Computed values

ThCN (space group No. 12)
functional: r²SCAN
C_V at 50 K: 12.3 J/(mol K)
C_V at 100 K: 30.3 J/(mol K)
C_V at 200 K: 50.7 J/(mol K)
C_V at 298 K: 59.7 J/(mol K)
C_V at 600 K: 68.4 J/(mol K)
C_V at 1000 K: 71.7 J/(mol K)

Ni2RhSi2 (space group No. 12)
functional: r²SCAN
energy above the convex hull: 96 meV atom⁻¹
energy of cohesion: 5.38 eV atom⁻¹
density of states at the Fermi level: 0.39 per eV per atom
γ_band: 4.65 mJ/(mol K²)
crystal density: 7.66 g/cm³

TiOsSi (space group No. 46)
functional: r²SCAN
energy above the convex hull: 0.0 meV atom⁻¹
energy of cohesion: 6.66 eV atom⁻¹
density of states at the Fermi level: 0.28 per eV per atom
γ_band: 1.98 mJ/(mol K²)
crystal density: 10.35 g/cm³
formation enthalpy with spin-orbit coupling: -0.830 eV atom⁻¹

Zr6ZnGa (space group No. 200)
functional: r²SCAN
energy above the convex hull: 46 meV atom⁻¹
energy of cohesion: 5.04 eV atom⁻¹
density of states at the Fermi level: 0.38 per eV per atom
γ_band: 7.12 mJ/(mol K²)
crystal density: 6.84 g/cm³

clinosafflorite (CoAs2)
functional: r²SCAN
phonon entropy S_ph(50 K): 3.6 J/(mol K)
phonon entropy S_ph(100 K): 18.9 J/(mol K)
phonon entropy S_ph(200 K): 53.1 J/(mol K)
phonon entropy S_ph(298 K): 78.9 J/(mol K)
phonon entropy S_ph(600 K): 128.4 J/(mol K)
phonon entropy S_ph(1000 K): 165.9 J/(mol K)
experiment: standard entropy = 92.9 J/(mol K) (298 K)

Ti2Ni2GaSb (space group No. 122)
functional: r²SCAN
phonon entropy S_ph(50 K): 8.4 J/(mol K)
phonon entropy S_ph(100 K): 42.0 J/(mol K)
phonon entropy S_ph(200 K): 113.4 J/(mol K)
phonon entropy S_ph(298 K): 165.6 J/(mol K)
phonon entropy S_ph(600 K): 265.2 J/(mol K)
phonon entropy S_ph(1000 K): 340.8 J/(mol K)

Ir2PtNi (space group No. 119), (001)-plane biaxial strain: +1.5%
functional: PBEsol+DMFT
coefficient of the T-linear term in the electronic heat capacity: 15.372 mJ/(mol K²)

Ta4N5 (space group No. 87)
functional: r2SCAN, quasi-harmonic to first order, at constant pressure, with the electrons' part, if any
heat capacity at constant pressure at room temperature (r2SCAN): 171.0 J/(mol K)

Co7Sn (space group No. 225), +1.6% uniaxial deformation along [110]
functional: PBEsol+DMFT
coefficient of the T-linear term in the electronic heat capacity: 82.48 mJ/(mol K²)

TaNiTe5 (space group No. 63)
functional: r2SCAN+rVV10
C_V at 50 K: 72.1 J/(mol K)
C_V at 100 K: 130.9 J/(mol K)
C_V at 200 K: 161.0 J/(mol K)
C_V at 298 K: 168.0 J/(mol K)
C_V at 600 K: 172.9 J/(mol K)
C_V at 1000 K: 174.3 J/(mol K)

Zr3Zn3N (space group No. 227)
functional: r²SCAN
constant-pressure heat capacity at room temperature: 164.5 J/(mol K)
specific heat capacity at room temperature: 0.340 kJ/(kg K)
molar electronic heat capacity C_e: 2.8 J/(mol K)

Sr2CoOsO6 (space group No. 87)
functional: r²SCAN
energy above the convex hull: 0.0 meV atom⁻¹
energy of cohesion: 5.45 eV atom⁻¹
density of states at the Fermi level: 0.20 per eV per atom
γ_band: 4.7 mJ/(mol K²)
crystal density: 7.14 g/cm³
formation enthalpy with spin-orbit coupling: -2.104 eV atom⁻¹

ullmannite-type IrSbS
functional: r²SCAN
phonon entropy S_ph(50 K): 5.7 J/(mol K)
phonon entropy S_ph(100 K): 23.4 J/(mol K)
phonon entropy S_ph(200 K): 58.5 J/(mol K)
phonon entropy S_ph(298 K): 84.3 J/(mol K)
phonon entropy S_ph(600 K): 133.8 J/(mol K)
phonon entropy S_ph(1000 K): 171.6 J/(mol K)

Ta2BP (space group No. 194)
functional: r²SCAN
energy above the convex hull: 22 meV atom⁻¹
energy of cohesion: 7.31 eV atom⁻¹
density of states at the Fermi level: 0.21 per eV per atom
γ_band: 1.96 mJ/(mol K²)
crystal density: 12 g/cm³
formation enthalpy with spin-orbit coupling: -0.935 eV atom⁻¹

ZrTiFe2 (space group Fm-3m)
functional: r²SCAN
energy above the convex hull: 105 meV atom⁻¹
energy of cohesion: 5.01 eV atom⁻¹
density of states at the Fermi level: 0.73 per eV per atom
γ_band: 6.92 mJ/(mol K²)
crystal density: 6.86 g/cm³

rock-salt TmN
functional: r²SCAN
C_V at 50 K: 8.6 J/(mol K)
C_V at 100 K: 20.4 J/(mol K)
C_V at 200 K: 34.6 J/(mol K)
C_V at 298 K: 41.4 J/(mol K)
C_V at 600 K: 47.4 J/(mol K)
C_V at 1000 K: 49.0 J/(mol K)

La3Si6N11 (space group No. 100)
functional: r2SCAN, quasi-harmonic to first order, at constant pressure, with the electrons' part, if any
heat capacity at constant pressure at room temperature (r2SCAN): 316 J/(mol K)

TiAlSe (space group No. 129)
functional: PBEsol+DMFT
coefficient of the T-linear term in the electronic heat capacity: 5.547 mJ/(mol K²)

Ni2Cu3 (space group No. 166), double counting: fixed, bands: pbesol, kelvin: 600
functional: PBEsol+DMFT at 600 K with a fixed double counting
magnetic-ion contribution to the states at the poorer edge of the DMFT gap (0 if there is no gap or a wide band sets it): 0.00 %
electronic heat capacity coefficient by DMFT: 23.5 mJ/(mol K²)

Y13Al2 (space group No. 2)
functional: r²SCAN
energy above the convex hull: 103 meV atom⁻¹
energy of cohesion: 4.08 eV atom⁻¹
density of states at the Fermi level: 0.91 per eV per atom
γ_band: 32.4 mJ/(mol K²)
crystal density: 4.33 g/cm³

Ca2ZnGa (space group No. 123)
functional: r²SCAN
energy above the convex hull: 47 meV atom⁻¹
energy of cohesion: 2.48 eV atom⁻¹
density of states at the Fermi level: 0.51 per eV per atom
γ_band: 4.84 mJ/(mol K²)
crystal density: 3.67 g/cm³

Pd2Te (space group No. 194)
functional: PBEsol+DMFT
coefficient of the T-linear term in the electronic heat capacity: 4.263 mJ/(mol K²)

Ta4W2Ga3C3 (space group No. 15)
functional: r²SCAN
energy above the convex hull: 92 meV atom⁻¹
energy of cohesion: 6.96 eV atom⁻¹
density of states at the Fermi level: 0.36 per eV per atom
γ_band: 10.3 mJ/(mol K²)
crystal density: 13.36 g/cm³
formation enthalpy with spin-orbit coupling: -0.361 eV atom⁻¹

PtCo2CuRu4 (space group No. 99)
functional: PBEsol+DMFT
coefficient of the T-linear term in the electronic heat capacity: 47.464 mJ/(mol K²)

BiCu(CO3)2 (space group P21)
functional: PET-MAD, harmonic, on a structure that the potential relaxed and DFT didn't
edge ratio ν_high/ν_low of the lowest-lying vibrational band gap predicted by an ML potential (1 for a gapless spectrum): 1.06
zero-point energy from a machine-learned potential: 98.3 meV atom⁻¹
S_vib (298 K, MLIP): 206 J/(mol K)

Sr2CaBiN (space group No. 123)
functional: r2SCAN+rVV10
C_V at 50 K: 48.5 J/(mol K)
C_V at 100 K: 83.5 J/(mol K)
C_V at 200 K: 109.0 J/(mol K)
C_V at 298 K: 116.5 J/(mol K)
C_V at 600 K: 122.5 J/(mol K)
C_V at 1000 K: 124.0 J/(mol K)

SrPd3Si2 (space group C2/m)
functional: r²SCAN
energy above the convex hull: 40 meV atom⁻¹
energy of cohesion: 4.65 eV atom⁻¹
density of states at the Fermi level: 0.42 per eV per atom
γ_band: 5.94 mJ/(mol K²)
crystal density: 7.03 g/cm³

Y3Co8Sn4 (space group No. 186)
functional: r²SCAN
energy above the convex hull: 83 meV atom⁻¹
energy of cohesion: 4.49 eV atom⁻¹
density of states at the Fermi level: 0.56 per eV per atom
γ_band: 19.7 mJ/(mol K²)
crystal density: 7.86 g/cm³
formation enthalpy with spin-orbit coupling: -0.273 eV atom⁻¹

ZnMo2O7 (space group No. 4)
functional: r²SCAN
C_V at 50 K: 45 J/(mol K)
C_V at 100 K: 94 J/(mol K)
C_V at 200 K: 154 J/(mol K)
C_V at 298 K: 185 J/(mol K)
C_V at 600 K: 225 J/(mol K)
C_V at 1000 K: 240 J/(mol K)

ErNiAl2 (space group No. 63)
functional: r²SCAN
energy above the convex hull: 0.0 meV atom⁻¹
density of states at the Fermi level: 0.39 per eV per atom
γ_band: 3.64 mJ/(mol K²)
crystal density: 6.75 g/cm³

Pd7SnSb2As2 (space group No. 139)
functional: r²SCAN
energy above the convex hull: 53 meV atom⁻¹
energy of cohesion: 3.96 eV atom⁻¹
density of states at the Fermi level: 0.30 per eV per atom
γ_band: 8.4 mJ/(mol K²)
crystal density: 8.99 g/cm³
formation enthalpy with spin-orbit coupling: -0.388 eV atom⁻¹

Pd3Zn3Al (space group No. 166)
functional: r²SCAN
energy above the convex hull: 83 meV atom⁻¹
energy of cohesion: 3.45 eV atom⁻¹
density of states at the Fermi level: 0.27 per eV per atom
γ_band: 4.48 mJ/(mol K²)
crystal density: 8.37 g/cm³